Ba3P4 (space group Fdd2), (010) surface, ending in BaP over BaP2 | r2SCAN+rVV10 | surface formation energy 0.6 J m-2
YAgS2(100) surface (space group C2), film 13.3 angstroms in thickness | r2SCAN+D3(BJ)-ATM | surface formation energy 0.7 J m-2
delta-TiH2 (space group Fm-3m), (111) surface, 15.2 Å film | DFT-PBEsol | surface formation energy 1.5 J m-2
Y4PdZn(111) surface (space group F-43m) | DFT-r2SCAN | surface formation energy 1.1 J m-2
Zr4CN3 (space group P4/mmm), (110) surface, 9.2 Å film | DFT-PBEsol | surface formation energy 1.6 J m-2
Sr2NbN3(001) surface (space group C2/c), top layer N, then Sr | DFT-r2SCAN | surface formation energy 1.0 J m-2
NbW9(101) surface (space group P2/m) | DFT-r2SCAN | surface formation energy 3.7 J m-2
SrS (space group Pm-3m), (111) surface, ending in half a plane of Sr over S | DFT-r2SCAN | surface formation energy 0.5 J m-2